Computed values

Compound	Symmetry	Method	Remark	Result	experiment
Rb3AuI2	Immm	r2SCAN+rVV10	-	distance to the convex hull 45 meV/atom; cohesive energy 2.72 eV per atom; volumetric mass density 4.26 g/cm³; formation enthalpy with spin-orbit coupling -1.150 eV per atom	-
Ag5SbO5	C2/m, monoclinic	r²SCAN	-	distance to the convex hull 41 meV/atom; cohesive energy 3.39 eV per atom; volumetric mass density 7.80 g/cm³; formation enthalpy with spin-orbit coupling -0.559 eV per atom	-
hexagonal potassium hexafluoromanganate	-	r2SCAN+U	-	distance to the convex hull 0.0 meV/atom; volumetric mass density 3.18 g/cm³	density = 2.93 g/cm³ (hexagonal, pycnometry)
SrCaMnS3	Pnma, orthorhombic	r²SCAN	-	distance to the convex hull 63 meV/atom; cohesive energy 4.61 eV per atom; volumetric mass density 3.39 g/cm³	-
C8H18Br4Si2	P-1, triclinic	r2SCAN+rVV10	-	distance to the convex hull 43 meV/atom; cohesive energy 4.03 eV per atom; volumetric mass density 2.11 g/cm³	-
C8H24Cl4N2Pd	P42/mnm	r2SCAN+rVV10	-	distance to the convex hull 102 meV/atom; cohesive energy 3.82 eV per atom; volumetric mass density 1.61 g/cm³	-
C24H20AlCl4P	I-4	r2SCAN+rVV10	-	distance to the convex hull 134 meV/atom; cohesive energy 5.07 eV per atom; volumetric mass density 1.49 g/cm³	-
Sr3(AsO4)2 (strontium orthoarsenate)	P2_1/c, monoclinic	r²SCAN	-	distance to the convex hull 73 meV/atom; cohesive energy 5.05 eV per atom; volumetric mass density 3.94 g/cm³	-
SmCoH6	R-3m	r²SCAN	4f levels left out	distance to the convex hull 0.0 meV/atom; volumetric mass density 5.80 g/cm³	-
Ca2Fe(BO3)2	P-1, triclinic	r2SCAN+U	-	distance to the convex hull 27 meV/atom; volumetric mass density 3.61 g/cm³	-
Ag3SnF7	Cm, monoclinic	r²SCAN	-	distance to the convex hull 30 meV/atom; cohesive energy 3.51 eV per atom; volumetric mass density 6.08 g/cm³; formation enthalpy with spin-orbit coupling -1.867 eV per atom	-
Na3BP2	P2_1/c, monoclinic	r²SCAN	-	distance to the convex hull 6 meV/atom; cohesive energy 3.17 eV per atom; volumetric mass density 1.72 g/cm³	density = 1.696 g/cm³ (monoclinic, single crystal, X-ray density)